Q: What does PBEsol+DMFT give for GaMo$_4$Te$_4$Se$_4$ in F$\bar{4}$3m?
A: The electronic specific-heat coefficient γ is 56.50 mJ/(mol K²).

Q: What does PBEsol+DMFT give for AlWNb in I4mm?
A: The electronic specific-heat coefficient γ is 3.312 mJ/(mol K²).

Task: estimate the PBEsol+DMFT result for PtRu in P4/mmm.
Answer: electronic specific-heat coefficient γ 7.428 mJ/(mol K²)

Q: What does PBEsol+DMFT give for SnVHf in I4/mmm?
A: The electronic specific-heat coefficient γ is 5.868 mJ/(mol K²).

Task: estimate the PBEsol+DMFT result for CuAsN$_2$ in C2.
Answer: electronic specific-heat coefficient γ 7.928 mJ/(mol K²)

Task: estimate the PBEsol+DMFT result for Ta3CrAl2C2 in P3m1 (+1% biaxial strain in the (0001) plane).
Answer: electronic specific-heat coefficient γ 8.712 mJ/(mol K²)

Q: What does PBEsol+DMFT give for Ti$_2$CSb in R$\bar{3}$m?
A: The electronic specific-heat coefficient γ is 8.828 mJ/(mol K²).

Q: What does PBEsol+DMFT give for RhIrCr$_2$Zr$_4$ in P4/mmm (on the lattice of Nb4Cr2IrRh)?
A: The electronic specific-heat coefficient γ is 21.096 mJ/(mol K²).

Task: estimate the PBEsol+DMFT result for gamma′-Co$_3$Ta (+3% uniaxial strain along [111]).
Answer: electronic specific-heat coefficient γ 12.356 mJ/(mol K²)

Q: What does PBEsol+DMFT give for Ga$_2$V$_3$HfN$_2$ in P3m1?
A: The electronic specific-heat coefficient γ is 18.992 mJ/(mol K²).

Q: What does PBEsol+DMFT give for corundum-type vanadium(III) oxide (V2O3)?
A: The electronic specific-heat coefficient γ is 79.40 mJ/(mol K²).

Task: estimate the PBEsol+DMFT result for a (110) film of HfFeRhAl (about 9 Å thick, with Ga for the outermost Al).
Answer: electronic specific-heat coefficient γ 11.600 mJ/(mol K²)